amorphous Ti0.59Mo0.27Pd0.14 | DFT-r2SCAN (remark: a learned potential made the glass) | harmonic heat capacity (500 K) 0.353 J/(g K) | harmonic heat capacity (600 K) 0.355 J/(g K)
TlAsSe3 [P21], (100) face, 14.3 Å film | DFT-r2SCAN | surface electron affinity 3.78 eV
RbLiSiH6 [P312] | DFT-r2SCAN | energy above hull 43 meV/atom | cohesive energy 2.53 eV/atom | density 1.85 g/cm³
Pt3Pd2Ga [C2/m], (010) surface, 8.4 Å film | DFT-HSE06 | work function 5.02 eV
Zn2TiO4 [C2] | DFT-r2SCAN | mean electron mass 1.90 m_e
RbNa2TmF6 [R3], Ba on Rb's site, in the growth that favours it most | r2SCAN with HSE06 band edges (remark: further charges may be stable) | formation energy with Fermi level at valence band top (charge +1) -6.88 eV | formation energy with Fermi level at valence band top (charge 0) 0.41 eV | formation energy with Fermi level at valence band top (charge -1) 9.53 eV
P4O7Se [P-1] | r2SCAN + SOC | r2SCAN gap with the coupling 3.79 eV
β-Ta2N(10-10)/cubic CoSi2(110) | r2SCAN+rVV10 | work of separation 3.56 J/m² | shortest distance across 2.02 Å | contact potential -0.747 eV